Computed values

r2SCAN+rVV10 with HSE06 band edges predicts that a F substitutional on I (FI) in HfI₄ (C2/c) (site 8f at 0.05 0.37 0.12, in the growth that favours it most) has a defect formation energy at mid-gap of 0.53 eV.